| Crystal | Space group | Functional | Remark | Net magnetic moment [μB/formula unit] |
|---|---|---|---|---|
| LaNiAl₆ | P4/mmm, no. 123 | DFT (r2SCAN) | - | 0.00 |
| Pt7Sn8TcS8 | P1 | DFT (r2SCAN) | - | 0.00 |
| BaVO3 | Pm-3m | DFT (LDA) | doubtful | 0.21 |
| RbAuBi2 | Cmcm | r²SCAN+rVV10 | - | 0.00 |
| Mo₂PtCo | P3m1, no. 156 | LAK | another spin order may be lower | 1.55 |
| Ca3Al2TiSi3O13F2 | Cc | DFT (r2SCAN) | - | 0.00 |
| Ruddlesden-Popper Sr₂SnO₄ | I4/mmm, no. 139 | HSEsol | - | 0.00 |
| Mg7Ti | P-6m2 | SCAN | another spin order may be lower | 2.10 |
| CoNi₅ | C2/m, no. 12 | WC | - | 4.75 |
| NaSbTeSe | Cc | HSE06+D3 | - | 0.00 |
| LiMnO₂ | Fddd, no. 70 | RPBE | - | 0.00 |
| NaTlTi₄(PO₄)₆ | R-3, no. 148 | hybrid DFT (HSE06) | - | 0.00 |